Computed values

With PBEsol, we obtain for Bi$_{3}$ScO$_{4}$S$_{2}$ (Amm2, orthorhombic) a unit cell volume (Z = 2) of 331.2 Å³.
With GFN1-xTB (tight binding), we obtain for Pt a unit-cell volume of 69.11 Å³, a number of atoms in the cell of 4 and a volume per atom of 17.28 Å³.
With optPBE-vdW, we obtain for K2Ag4BiAs (Pmm2) a cell volume (Z = 1) of 227.8 Å³.
Calculations on NiRuV (P$\bar{6}$m2, hexagonal) with PET-OMat-S (machine-learned potential) yield a unit cell volume (Z = 1) of 38.04 Å³.
With r2SCAN, we obtain for AlLaN$_{2}$ (P4/nmm, tetragonal) a unit cell volume of 105.7 Å³ and a number of formula units Z of 2.
Calculations on Al$_{2}$Li$_{2}$S$_{3}$Se (C2, monoclinic) with PBEsol yield a cell volume V of 325.5 Å³ and a number of formula units Z of 2.
Calculations on Ge$_{2}$TeSe$_{6}$ (C2/m, monoclinic) with rev-vdW-DF2 yield a unit cell volume (Z = 2) of 440.5 Å³.
Calculations on Sc3Pd (Cmcm) with PBEsol yield a conventional cell volume (Z = 4) of 334.2 Å³.
With SevenNet-0 (machine-learned potential), we obtain for Fe$_{6}$CN$_{2}$ (P$\bar{3}$1m, trigonal) a unit cell volume (Z = 1) of 84.33 Å³.
With SevenNet-l3i5 (machine-learned potential), we obtain for W$_{2}$N (I4$_{1}$/amd, tetragonal) a unit cell volume (12 atoms) of 147.2 Å³.
With CHGNet 0.3.0 (machine-learned potential), we obtain for CoBaSO (Cmcm, orthorhombic) a unit cell volume of 322.8 Å³ and a number of formula units Z of 4.
With r2SCAN+D4, we obtain for Bi$_{8}$Te$_{3}$ (R$\bar{3}$m, rhombohedral) a unit cell volume (hexagonal axes) of 1170 Å³ and a number of formula units Z of 3.
Calculations on Ba$_{2}$Sb$_{2}$O$_{2}$Te$_{3}$ (C2/m, monoclinic) with r2SCAN yield a volume of the conventional unit cell (18 atoms) of 541.3 Å³ and a volume per atom of 30.07 Å³.
Calculations on AgNaF$_{4}$ (C2/m, monoclinic) with r2SCAN yield a unit-cell volume (Z = 2) of 174.2 Å³.
Calculations on In2Al4Te5Se (Cm) with r2SCAN+D3(BJ) yield a cell volume V of 765.9 Å³ and a number of atoms in the cell of 24.
With PBEsol, we obtain for Sr$_{2}$SbF (P4/mmm, tetragonal) a unit cell volume of 114.2 Å³ and a number of atoms in the cell of 4.
Calculations on Co$_{2}$LuSi$_{2}$ (I4/mmm, tetragonal) with r2SCAN yield a unit cell volume of 139.0 Å³, a number of atoms in the cell of 10 and a volume per atom of 13.90 Å³.
Calculations on CoSiTe (P2$_{1}$/c, monoclinic) with r2SCAN yield a cell volume V of 204.2 Å³ and a number of atoms in the cell of 12.
Calculations on Mn$_{2}$BaSb$_{2}$ (I4/mmm, tetragonal) with rev-vdW-DF2 yield a unit cell volume (10 atoms) of 263.1 Å³ and a volume per atom of 26.31 Å³.
Calculations on Al$_{2}$O$_{3}$ (Cmc2$_{1}$, orthorhombic) with rSCAN yield a unit cell volume of 261.4 Å³ and a number of atoms in the cell of 20.
Calculations on Mg2Zn3O5 (R-3m) with rigid-ion Morse (force field) yield a unit-cell volume (hexagonal axes, 30 atoms) of 277.2 Å³ and a volume per atom of 9.239 Å³.
Calculations on CuGe$_{3}$ (R$\bar{3}$m, rhombohedral) with r2SCAN yield a unit cell volume (hexagonal axes, 96 atoms) of 1919 Å³ and a volume per atom of 19.99 Å³.
With r2SCAN, we obtain for Al$_{3}$MoTi$_{4}$ (I4/mmm, tetragonal) a conventional cell volume (16 atoms) of 255.0 Å³ and a volume per atom of 15.94 Å³.
Calculations on LuAgPb (P-62m) with r2SCAN yield a conventional cell volume (Z = 3) of 212.4 Å³ and a volume per atom of 23.60 Å³.
With PET-OMat-S (machine-learned potential), we obtain for Nb2Mn (P-3m1) a volume of the conventional unit cell (Z = 2) of 94.64 Å³.
With PBE+D3(BJ), we obtain for Sc$_{3}$B$_{5}$N$_{8}$ (P3m1, trigonal) a cell volume V (Z = 1) of 167.3 Å³.
With AM05, we obtain for wurtzite InSb (P63mc) a unit cell volume (4 atoms) of 139.6 Å³ and a volume per atom of 34.89 Å³.
Calculations on CsSb$_{4}$O$_{6}$Cl (P6/mmm, hexagonal) with rev-vdW-DF2 yield a unit cell volume of 279.2 Å³, a number of formula units Z of 1 and a volume per atom of 23.27 Å³.
With r2SCAN+U, we obtain for Np$_{3}$GaK$_{2}$O$_{12}$ (P$\bar{1}$, triclinic) a volume of the conventional unit cell of 311.8 Å³ and a number of atoms in the cell of 18.
Calculations on SnNi (C2/m, monoclinic) with PBEsol yield a volume of the conventional unit cell (Z = 8) of 258.5 Å³ and a volume per atom of 16.16 Å³.
With r2SCAN, we obtain for Au$_{2}$AgKSe$_{2}$ (C2/m, monoclinic) a volume of the conventional unit cell (12 atoms) of 346.0 Å³.
Calculations on rutile FeF2 (P42/mnm) with PBEsol yield a cell volume (6 atoms) of 71.78 Å³ and a volume per atom of 11.96 Å³.